Within r²SCAN, SnMgPuH in P4/nmm is found to have an atomic volume of 20 A^3/atom.
Within SevenNet-0 (machine-learned potential), MgHfO3 in P4mm is found to have an atomic volume of 14 A^3/atom.